First-principles data

According to r²SCAN, Pd3Cu5Au3 in Cm has an energy above the convex hull of 38 meV/atom, an energy of cohesion of 3.92 eV/atom, a DOS at the Fermi level of 0.28 per eV per atom, a band-structure Sommerfeld coefficient γ_band of 7.3 mJ/(mol K²), a ρ_calc of 13.09 g/cm³ and a DFT+SOC formation energy of -0.109 eV/atom.
At the r2SCAN+rVV10 level, amorphous La59Si41 oxide (remark: a learned potential made the glass) shows a lattice vibrational entropy at 300 K of 2.55 k_B per atom and a phonon zero-point energy of 73.5 meV/atom.
At the r²SCAN level, tetragonal SrLa4Au5 in P4/mmm, tetragonal shows an energy above the convex hull of 55 meV/atom, an energy of cohesion of 4.29 eV/atom, a DOS at the Fermi level of 0.72 per eV per atom, a band-structure Sommerfeld coefficient γ_band of 17.0 mJ/(mol K²), a ρ_calc of 9.97 g/cm³ and a DFT+SOC formation energy of -0.845 eV/atom.
According to r²SCAN, orthorhombic Sr2NiIrGa4 in Amm2, orthorhombic has an energy above the convex hull of 31 meV/atom, an energy of cohesion of 3.89 eV/atom, a DOS at the Fermi level of 0.45 per eV per atom, a band-structure Sommerfeld coefficient γ_band of 8.40 mJ/(mol K²), a ρ_calc of 7.05 g/cm³ and a DFT+SOC formation energy of -0.544 eV/atom.
According to r²SCAN, hexagonal Hf2Co3Al in P63/mmc, hexagonal has an energy above the convex hull of 141 meV/atom, an energy of cohesion of 5.45 eV/atom, a DOS at the Fermi level of 0.83 per eV per atom, a band-structure Sommerfeld coefficient γ_band of 11.70 mJ/(mol K²), a ρ_calc of 11.2 g/cm³ and a DFT+SOC formation energy of -0.372 eV/atom.
At the r2SCAN+rVV10 level, orthorhombic ordered Sr1.5Ca0.5Sb in Ibam, orthorhombic shows an energy above the convex hull of 74 meV/atom, an energy of cohesion of 3.30 eV/atom, a DOS at the Fermi level of 0.10 per eV per atom, a band-structure Sommerfeld coefficient γ_band of 0.69 mJ/(mol K²), a ρ_calc of 4.29 g/cm³ and a DFT+SOC formation energy of -1.032 eV/atom.
At the r²SCAN level, orthorhombic La2Ru2Cu in Immm, orthorhombic shows an energy above the convex hull of 54 meV/atom, an energy of cohesion of 5.02 eV/atom, a DOS at the Fermi level of 0.55 per eV per atom, a band-structure Sommerfeld coefficient γ_band of 6.45 mJ/(mol K²) and a ρ_calc of 8.61 g/cm³.
According to r²SCAN, ZrTi3N4 in Cmmm has a 50 K vibrational entropy of 3.2 J/(mol K), a 100 K vibrational entropy of 23.2 J/(mol K), a 200 K vibrational entropy of 80.8 J/(mol K), a 298 K vibrational entropy of 134.4 J/(mol K), a 600 K vibrational entropy of 253.6 J/(mol K) and a 1000 K vibrational entropy of 351.2 J/(mol K).